r²SCAN+U run on NiPmO3 (Imma, no. 74) finished: conventional cell volume = 219.0 Å³, number of formula units Z = 4, volume per atom = 10.95 Å³
rev-vdW-DF2 run on B2 AlIr (Pm-3m, no. 221) finished: conventional cell volume (Z = 1) = 27.25 Å³, volume per atom = 13.63 Å³
SevenNet-l3i5+D3(BJ) (machine-learned potential) run on 9R-ZnS (R3m, no. 160) finished: conventional cell volume (hexagonal axes) = 351.2 Å³, number of atoms in the cell = 18
HSE06 hybrid DFT run on RhCsS2 (C2/m, no. 12) finished: conventional cell volume (Z = 2) = 177.2 Å³, volume per atom = 22.16 Å³
r2SCAN meta-GGA run on CoTaHf2Si4 (Pmm2, no. 25) finished: conventional cell volume (Z = 1) = 123.0 Å³
DFT (PBEsol) run on Ga4CdSb4Te (R3m, no. 160) finished: conventional cell volume (hexagonal axes) = 887.3 Å³, number of formula units Z = 3
r2SCAN meta-GGA run on CsLaTiO4 (P4/nmm) finished: conventional cell volume = 231.3 Å³, number of atoms in the cell = 14
MACE-MPA-0 (machine-learned potential) run on ScIn2AlN4 (P2/m) finished: conventional cell volume = 92.22 Å³, number of atoms in the cell = 8
EAM (force field) run on Cu2TaTi (P-6m2, no. 187) finished: conventional cell volume (4 atoms) = 58.64 Å³
PET-OMat-S (machine-learned potential) run on Pb2SSe (P3m1) finished: conventional cell volume = 140.9 Å³, number of atoms in the cell = 4, volume per atom = 35.23 Å³
DFT (PBEsol) run on ordered Mg0.6Zn0.3Hg0.1S0.2Te0.8 (Cm, no. 8) finished: conventional cell volume = 1186 Å³, number of atoms in the cell = 40, volume per atom = 29.65 Å³
SCAN+rVV10 run on Sn5C4Si3 (P3m1) finished: conventional cell volume = 211.4 Å³, number of formula units Z = 1